Calculations on KMnUS3 (potassium manganese uranium sulfide) [Cmcm] with r²SCAN yield a total magnetic moment of 2.00 μB per formula unit.

With GGA-PBE, we obtain for CrSeF [Cm] a net magnetic moment per f.u. of 3.0 μ_B.

Calculations on Sr2Rh4NiSb3 (strontium rhodium nickel antimonide) [P-4m2] with mBEEF yield a net magnetic moment of 1.08 μB/formula unit.

Calculations on intermetallic Pt2NiGa [I4/mmm] with HSE (remark: other calculations of this phase find no net moment) yield a magnetic moment of 1.49 μB/formula unit.

Calculations on Ti5SbSe3 [Cm] with r2SCAN+D3 yield a magnetic moment of 0.00 μB/formula unit.

With r²SCAN, we obtain for Mn3AlAs3 (manganese aluminum arsenide) [Cm] (remark: the magnetic order is undecided) a total spin moment of 5.00 μB per formula unit.

Calculations on CsMnBr3 [P63/mmc] with HSE (remark: not the ground state) yield a magnetic moment per formula unit of 5.0 μB.

Calculations on Li2ZnSnO4 [I-4m2] with r²SCAN yield a magnetic moment of 0.00 μB/formula unit.

Calculations on intermetallic MnPd [P4/mmm] with r2SCAN+rVV10 (remark: not the ground state) yield a net moment per formula unit of 4.60 μB.

With r²SCAN, we obtain for intermetallic Ti4Ir2Pt3 [C2/m] a M_tot of 1.37 μB per formula unit.

With r²SCAN, we obtain for intermetallic Ta2OsAl3 [P6_3/mmc] a net magnetic moment of 0.00 μB/formula unit.

With r²SCAN, we obtain for RbLa2InO5 (rubidium lanthanum indium oxide) [Pnma] a magnetic moment per formula unit of 0.00 μB.